DFT results

an Os(0001) contact to MoSe2 monolayer was studied in r2SCAN+rVV10 with HSE06 band edges (remark: this method failed a lab check: a barrier's change between two contacts, against spectra), where its n-type barrier height equals 0.84 eV and its p-type barrier height equals 0.965 eV.
Mg2Er on top of GaN(000-1) was studied in r2SCAN with HSE06 band edges (remark: this method failed its lab check; 4f levels left out), where its n-type barrier height equals 0.17 eV and its p-type barrier height equals 2.98 eV.
ErZn12 on top of 4H-SiC(0001) was studied in r2SCAN with HSE06 band edges (remark: this method failed its lab check; 4f levels left out), where its n-type barrier height equals 1.43 eV and its p-type barrier height equals 1.71 eV.
cubic GaP(110) covered by cubic HfB12(110) was studied in r2SCAN+rVV10 with HSE06 band edges (remark: this method failed a lab check: a barrier's change between two metals on one substrate), where its n-type barrier height equals 1.34 eV and its p-type barrier height equals 0.871 eV.
Ir(111) on In2O3(110) (bixbyite structure) was studied in r2SCAN+rVV10 with HSE06 band edges, where its n-type barrier height equals 0.18 eV.
Within r2SCAN+rVV10 with HSE06 band edges, I4/mcm Ta2B(001) on P4/nmm PrOBr(001) (remark: this method failed a lab check: a barrier's change between two metals on one substrate; 4f levels left out) is found to have an n-type barrier height of 1.14 eV and a p-type barrier height of 4.23 eV.
stannite-type Cu2CdGeTe4(001) covered by tetragonal NbP(101) was studied in r2SCAN+rVV10 with HSE06 band edges (remark: this method failed a lab check: a barrier's change between two metals on one substrate), where its n-type barrier height equals 0.40 eV and its p-type barrier height equals 0.13 eV.
Within r2SCAN with HSE06 band edges, YIn3 on top of SiGe(001) (remark: this method failed its lab check) is found to have an n-type barrier height of 0.38 eV and a p-type barrier height of 0.65 eV.
Within r2SCAN+rVV10 with HSE06 band edges, Pm-3m YMg(110) on C2/m As2Te3(201) (remark: this method failed a lab check: a barrier's change between two metals on one substrate) is found to have an n-type barrier height of 0.18 eV and a p-type barrier height of 0.49 eV.
cubic Y3Al5O12(100) covered by monoclinic ZrTe3(001) was studied in r2SCAN+rVV10 with HSE06 band edges (remark: this method failed a lab check: a barrier's change between two metals on one substrate), where its n-type barrier height equals 3.02 eV and its p-type barrier height equals 3.23 eV.
Within r2SCAN+rVV10 with HSE06 band edges, NaF(001) (rock salt structure) covered by Cu(111) is found to have an n-type barrier height of 4.14 eV.
Within r2SCAN+rVV10 with HSE06 band edges, orthorhombic SiSe2(110) covered by hexagonal Nb2AlC(0001), lattice match 4 (remark: this method failed a lab check: a barrier's change between two metals on one substrate) is found to have an n-type barrier height of 1.16 eV and a p-type barrier height of 1.50 eV.